First-principles data

DFT (r2SCAN) run on MnCoS₄ [P2₁/c, monoclinic] finished: magnetic Curie temperature = 391 K, T_ord (mean field) = 500 K, Weiss temperature = -271 K, magnon energy bandwidth = 386 meV
DFT (r2SCAN) run on SnPb₃SeS₃ [Cm, monoclinic] (remark: doubtful: the cells may differ in a second way, such as a distortion that only some of them made, so their differences needn't come from the stated change) finished: computed VBM–CBM gap = 0.45 eV
r2SCAN with HSE06 band edges run on BeCdS₂ [Pna2₁, orthorhombic], V_S defect, site 4a: 0.11 0.15 0.59 (remark: further charges may be stable) finished: emission FWHM at 300 K for electron capture in charge state +2 = 0.59 eV
r2SCAN+rVV10 with HSE06 band edges run on MgCdSe2 [P3m1], Li on Cd's site, in the growth that favours it most finished: defect formation energy at the valence band maximum (q = +1) = 1.06 eV, defect formation energy at the valence band maximum (q = 0) = 1.07 eV, defect formation energy at the valence band maximum (q = -1) = 1.49 eV
SevenNet-l3i5 (machine-learned potential) run on AlW₅Ti₆ [Immm, orthorhombic] finished: formation energy = -0.22 eV/atom
DFT (PBEsol) run on AgPdV₂S₄ [P3̄m1, trigonal] finished: cell volume per atom = 15.8 Å³/atom
r2SCAN+U run on strontium nickel niobate [P3̄m1, trigonal], (0001) facet, half a plane of Ni termination above SrO₃ finished: energy separation of unfilled surface states below the conduction-band bottom = 0.60 eV, average surface stress (f_xx + f_yy)/2 (positive in tension) = -1.0 N/m
DFT (r2SCAN) run on Ga₃AuLa₂ [Pmm2, orthorhombic] finished: average interband contribution to Im(ε) in the 800–2500 nm range = 34
DFT (PBEsol) run on K2AcLaO4 [P2/m] finished: wavenumber of the lowest-lying optical phonon at the Brillouin zone centre (negative if imaginary) = 59.81 1/cm, orientationally averaged electronic relative permittivity ε_r,∞ = 3.708, static refractive index n(0) averaged over directions = 1.926
r2SCAN+D4 run on NbTaTe₄ [P1, triclinic] finished: ρ = 8.05 g/cc, ΔE vs. competing phases = 8 meV per atom, density of states at the Fermi energy = 0.37 per eV per atom
DFT (r2SCAN) run on Cd2BeO3 [Cmc21] finished: electron effective mass along a = 0.25 m_e, conduction-band effective mass along b = 0.25 m_e, electron effective mass along c = 0.32 m_e
r2SCAN with HSE06 band edges run on polar orthorhombic zirconium(IV) oxide, Pt_Zr defect finished: (-1/-2) level relative to the valence band maximum = 3.04 eV, (-1/-2) level's depth below the conduction band minimum = 2.45 eV, (-2/-4) level relative to the valence band maximum = 3.91 eV, (-2/-4) level's depth below the conduction band minimum = 1.59 eV
r2SCAN+rVV10 run on La₈P₃NTe₄ [R3̄m, rhombohedral] finished: elastic stiffness constant C11 = 121 GPa, elastic stiffness constant C12 = 38.5 GPa, elastic stiffness constant C13 = 54.0 GPa, elastic stiffness constant C33 = 113 GPa, elastic stiffness constant C44 = 55.5 GPa, elastic stiffness constant C14 = -20.6 GPa
DFT (r2SCAN) run on Ca₈Sr₄Ba [C2/m, monoclinic] finished: shear elastic modulus = 6.5 GPa, Young's modulus = 16.9 GPa, lateral contraction ratio ν = 0.30, ρ = 2.12 g/cc, bulk modulus B = 14.4 GPa, A_U = 3.4
DFT (r2SCAN) run on MgLa₂GeO₆ [Fdd2, orthorhombic] finished: formation energy = -3.08 eV/atom
r2SCAN+U run on 2H-silver iron oxide [P6₃/mmc, hexagonal], T/K = 600 finished: single-grain lattice thermal conductivity κ_l (a axis, 100 nm grain) = 6.2 W/m-K, lattice thermal conductivity κ_L of an individual 100 nm crystallite along the b axis = 6.2 W/m-K, intragrain lattice thermal conductivity along c for a grain size of 100 nm = 7.6 W/m-K